Calculated properties

At the rVV10 level, CdAl₂S₄ (cadmium aluminum sulfide) (space group R3̄m) shows a volume of the unit cell (hexagonal axes) of 461.8 Å³ and a number of atoms in the cell of 21.

At the r2SCAN level, intermetallic Ta₃NbIr₅ (space group Imm2) shows a volume of the unit cell of 284.7 Å³ and a number of atoms in the cell of 18.

At the PET-OMat-S (machine-learned potential) level, Hg₃S₂Se (space group R3m) shows a volume of the unit cell (hexagonal axes, Z = 6) of 1017 Å³.

At the r2SCAN level, intermetallic Fe₄CoAl (space group P3m1) shows a volume of the unit cell of 71.04 Å³, a number of atoms in the cell of 6 and a volume per atom of 11.84 Å³.

At the r2SCAN level, LiTiCu2 (space group Fm-3m) shows a volume of the unit cell (Z = 4) of 210.7 Å³ and a volume per atom of 13.17 Å³.

According to r2SCAN, TiNbSbO6 (space group Cc) has a volume of the unit cell of 445.3 Å³, a number of formula units Z of 4 and a volume per atom of 12.37 Å³.

According to PET-OMat-S (machine-learned potential), the indium aluminum nitride InAlN₂ (space group P3m1) has a volume of the unit cell of 106.1 Å³ and a number of formula units Z of 2.

At the PET-OMat-S (machine-learned potential) level, ordered Zr₀.₈Ti₀.₂N (space group R3̄m) shows a volume of the unit cell (hexagonal axes, 30 atoms) of 349.3 Å³.